Calculated properties

Q: What does DFT-r2SCAN give for FeAl2 (Cmcm, no. 63)?
A: The mean-field ordering temperature is 550 K and the Curie–Weiss θ is 550 K.